Compound & Symmetry & Functional & Magnetic moment per formula unit [μB] \\
\hline
InGaS2 & R3m, No. 160 & rev-vdW-DF2 & 0.00 \\